Calculated properties

formula & symmetry & functional & result \\
\hline
LaCoSi3 & Cmmm & DFT-r2SCAN & La-site Vzz 4.13 ×10²¹ V/m²; (Vxx − Vyy)/Vzz at the La site 0.78; unsigned quadrupole coupling constant (QCC) of La 20.6 MHz; highest La NQR frequency 4.12 MHz; Co-site Vzz -4.70 ×10²¹ V/m²; (Vxx − Vyy)/Vzz at the Co site 0.29 \\
BiPuO4 & I41/amd & r2SCAN+U & Bi-site Vzz -0.35 ×10²¹ V/m²; (Vxx − Vyy)/Vzz at the Bi site 0.00; unsigned quadrupole coupling constant (QCC) of Bi 3.58 MHz; highest Bi NQR frequency 0.597 MHz; O-site Vzz 1.49 ×10²¹ V/m²; (Vxx − Vyy)/Vzz at the O site 0.54 \\